First-principles data

We ran HSE06 on CdGeN2 (cadmium germanium nitride) (space group P41212) (carriers: holes) and found that its HSE06 hole DOS mass is 1.81 m0 and its assured valence-band density of states effective mass at the HSE06 level is 1.81 m0.